- SrAg3Si (P4/nmm): DFT-r2SCAN ε″ (interband, 3 eV) 5.9, ε″ (interband, 5 eV) 4.4
- RhPt3Zn4 (P4/mmm): DFT-r2SCAN ε″ (interband, 0.5 eV) 31, ε″ (interband, 0.75 eV) 28, ε″ (interband, 1 eV) 27, ε″ (interband, 1.25 eV) 26, ε″ (interband, 1.5 eV) 23, ε″ (interband, 2 eV) 19
- MoPd6Cu (P4/mmm): DFT-r2SCAN ε″ (interband, 0.5 eV) 62, ε″ (interband, 0.75 eV) 67, ε″ (interband, 1 eV) 71, ε″ (interband, 1.25 eV) 61, ε″ (interband, 1.5 eV) 61, ε″ (interband, 2 eV) 40
- MgHf2Au6 (C2/m): DFT-r2SCAN ε″ (interband, 3 eV) 15, ε″ (interband, 5 eV) 8.9
- TaVB2 (Amm2): DFT-r2SCAN ε″ (interband, 0.5 eV) 62, ε″ (interband, 0.75 eV) 49, ε″ (interband, 1 eV) 40, ε″ (interband, 1.25 eV) 37, ε″ (interband, 1.5 eV) 29, ε″ (interband, 2 eV) 19
- NbNi6Te2 (I4mm): DFT-r2SCAN ε″ (interband, 0.5 eV) 54, ε″ (interband, 0.75 eV) 50, ε″ (interband, 1 eV) 46, ε″ (interband, 1.25 eV) 34, ε″ (interband, 1.5 eV) 32, ε″ (interband, 2 eV) 27
- LaY2Pd2AgIn3 (Amm2): DFT-r2SCAN ε″ (interband, 3 eV) 12, ε″ (interband, 5 eV) 6.3
- CuSeS (P213): DFT-r2SCAN ε″ (interband, 0.5 eV) 28, ε″ (interband, 0.75 eV) 16, ε″ (interband, 1 eV) 8.8, ε″ (interband, 1.25 eV) 6.0, ε″ (interband, 1.5 eV) 3.9, ε″ (interband, 2 eV) 1.4